Simulation summary

IrAsS (Pmn21, #31), temperature: 300 by self-consistent phonons (a learned potential corrected by PBEsol, on DFT's structure as the potential relaxed it when warm) → static frequency of the softest superlattice mode at 300 K from SCPH using an interatomic potential corrected to PBEsol 61 cm⁻¹, static frequency of the softest cell-doubling phonon at 300 K (SCPH, PBEsol-corrected potential) 75 cm⁻¹, static frequency ω of the lowest-lying q = 0 optical phonon at T = 300 K by SCPH on a PBEsol-corrected potential 113 cm⁻¹, anharmonicity measure σ at 300 K (SCPH, PBEsol-corrected potential) 0.13, volume per atom at 300 K (SCPH, PBEsol-corrected ML potential) 16.74 A^3/atom, vibrational free energy at 300 K (SCPH, PBEsol-corrected ML potential) 10.5 meV atom⁻¹